DFT results

BaNi2Ge2O7 (I4/mmm) by HISS (remark: not the ground state) → volume of the unit cell (Z = 2) 252.0 Å³
Ag₆In (#12) by HISS → conventional cell volume (14 atoms) 255.3 Å³, volume per atom 18.24 Å³
PdPt₂Zn₂O₈ (#5) by DFT-PBEsol → volume of the conventional unit cell (Z = 2) 297.0 Å³
Tl5Br3I2 (C2/m) by PET-OMAD-S (machine-learned potential) → volume of the conventional unit cell 750.9 Å³, number of formula units Z 2, volume per atom 37.54 Å³
TaCoCuAl (Pmm2) by DFT (LDA) → cell volume V (Z = 1) 51.96 Å³
VNi2Si2 (P4/mbm) by DFT-r2SCAN → cell volume V (Z = 2) 114.9 Å³
alpha-MoTe₂ by vdW-DF-cx → unit-cell volume (Z = 2) 152.9 Å³
AgBiPtS2 (Cmc21) by DFT-r2SCAN → unit-cell volume 442.2 Å³, number of formula units Z 4
Sc₄IrCu₂Zn (#166) by PET-OMAD-S (machine-learned potential) → cell volume V (hexagonal axes) 403.3 Å³, number of formula units Z 3, volume per atom 16.80 Å³
pyrite-type PdSe₂ by DFT-r2SCAN → unit cell volume (Z = 4) 242.5 Å³
GaAl2Bi3 (Pmn21) by PET-OMat-S (machine-learned potential) → unit-cell volume 404.5 Å³, number of formula units Z 2, volume per atom 33.71 Å³
In5N2As3 (Imm2) by PET-OMat-S (machine-learned potential) → cell volume V (20 atoms) 464.4 Å³, volume per atom 23.22 Å³